First-principles data

Nb$_{6}$VRh [I4/mmm] | r2SCAN meta-GGA | n(Nb 4d) per atom summed over filled states 4.2 | barycentre of the filled part of the Nb 4d band referenced to the Fermi energy -2.01 eV | n(V 3d) per atom summed over filled states 3.9 | barycentre of the filled part of the V 3d band referenced to the Fermi energy -1.28 eV | n(Rh 4d) per atom summed over filled states 8.1 | barycentre of the filled part of the Rh 4d band referenced to the Fermi energy -3.48 eV
MgMn2SnO6 [R3] | r²SCAN+U | distance to the convex hull 53 meV/atom | crystallographic density D$_{x}$ 5.35 g/cm^3 | formation energy E$_{f}$ calculated with spin–orbit coupling (SOC) -2.169 eV/atom
AgCuO$_{2}$ [P2/m] | r²SCAN+U | density of electronic states at ε$_{F}$ 0.34 per eV per atom
Ca$_{3}$Ag$_{8}$Bi [R3m] | r2SCAN meta-GGA | average net Bader charge per Ca atom 1.38 e | average net Bader charge per Ag atom -0.46 e | average net Bader charge per Bi atom -0.49 e
rhombohedral LaNiO$_{3}$ | HSE06 hybrid DFT | near-Fermi-level density of states (DOS, window half-width ≈ 0.4 eV) 0.208 states/eV per atom
KMnO₂ [P2₁/m] | r²SCAN+U | shear modulus 28.0 GPa | E 73.5 GPa | Poisson's ratio 0.31 | crystallographic density D$_{x}$ 3.53 g/cm^3 | B 59.5 GPa | universal anisotropy 3.3
ordered Cd$_{0.5}$Zn$_{0.5}$Te [P$\bar{4}$m2] | r2SCAN meta-GGA | hole Fröhlich polaron binding energy 12 meV | electron polaron binding energy (Fröhlich model) 6 meV
WMoRuNi [Pmm2] | rSCAN | near-Fermi-level density of states (DOS, window half-width ≈ 0.2 eV) 0.928 states/eV per atom | average Fermi velocity 3.557 10⁵ m/s
YTiN [P$\bar{4}$2$_{1}$m] | r2SCAN meta-GGA (remark: the magnetic order is undecided) | largest atom-resolved magnetic moment 0.47 μB | spontaneous magnetization 0.05 T | abs(P(E$_{F}$)) 3 % | ferromagnetic stabilization energy relative to the lowest competing magnetic order 0.0 meV per magnetic atom
ZrPtGe [Pnma] | r²SCAN with spin–orbit coupling (remark: The undoped crystal's own electrons and holes change the coefficient by 10 μV/K or more up to 10²⁰ per cm³ at 300 K, up to 10²¹ at 600 K and up to 10²¹ at 900 K, and the second set's often at heavier doping and lower temperature too. Those values, of which some even have their sign reversed, hang on the overlap, and on giving electrons and holes the same relaxation time. HSE06 gives these bands no gap) | Seebeck coefficient along c at zero doping and T = 300 K -66 μV K⁻¹ | Seebeck coefficient along c at zero doping and T = 600 K -48 μV K⁻¹ | Seebeck coefficient along c at zero doping and T = 900 K -48 μV K⁻¹
CsTl$_{2}$AgCl$_{4}$ [Cmcm] | r²SCAN+rVV10 shifted to the HSE06 gap | absorption threshold for vertical transitions at α = 1 μm⁻¹ 3.73 eV | calculated blueshift of the absorption onset from the bandgap 0.05 eV | absorption threshold for vertical transitions at α = 10 μm⁻¹ 4.34 eV | direct absorption coefficient at 589 nm 0.00 per μm | ideal solar cell efficiency for a 0.5 μm thick absorber with direct absorption only 0.4 %
Na$_{2}$Cd$_{2}$Se$_{2}$S [C2/m] | r²SCAN+rVV10 | nearest-neighbour bond length d(Cd–S) 2.49 Å | nearest-neighbour bond length d(Cd–Se) 2.69 Å | nearest-neighbour bond length d(Na–S) 2.83 Å
YRu3Si2 [P6/mmm] | r2SCAN meta-GGA | abs. cross section per particle volume (small sphere in water, 400–700 nm) 21 μm²/μm³ | abs. cross section per particle volume (small sphere in water, 700–1350 nm) 3.9 μm²/μm³
RbCuMnSe$_{2}$ [I$\bar{4}$m2] | r2SCAN meta-GGA | E(VB) − E(VB−1) in the spin channel of the valence-band maximum 0.15 eV
Ga2TeSe4 [I4/m], Br on Se's site | r²SCAN+rVV10 with HSE06 band edges | zero-phonon transition energy for hole capture by the q = 0 defect 1.47 eV | relaxation energy for hole capture in charge state 0 0.74 eV | average vibrational quantum for hole capture by a center of charge 0 16 meV | lower limit on the Huang–Rhys factor for hole capture by a center of charge 0 46.1 | classical hole capture barrier (q = 0) 0.18 eV | emission maximum assuming radiative hole capture by a center of charge 0 0.72 eV
Y$_{5}$ZrBi$_{6}$ [C2/m] | r²SCAN+rVV10 | ρ × λ (worst axis) 41.0 ×10⁻¹⁶ Ω m²